Calculated properties

Q: What does PET-OMat-S (machine-learned potential) give for Lu4ScIn5 (space group P4/mmm, tetragonal) (remark: doubtful: it relaxed to a cell whose proportions differ from the given one's by over 8%)?
A: The unit cell volume (Z = 1) is 247.1 Å³.

Task: estimate the PBEsol result for SnZrSi2O8 (space group Pmmm, orthorhombic).
Answer: unit cell volume 124.5 Å³ and number of formula units Z 1